r2SCAN with HSE06 band edges gives a Vac_Ba center in orthorhombic V2BaO6 [C222] (2a (0, 0, 0)) (remark: further charges may be stable) an unpaired electron count at charge +3 of 1, an unpaired electron count at charge 0 of 0.00 and an unpaired electron count at charge -2 of 0.00.
r2SCAN predicts that monoclinic Cu2GeSTeSe [P2_1] has a minimum optical phonon frequency ω_min at the Γ point (imaginary modes negative) of 48.76 cm-1.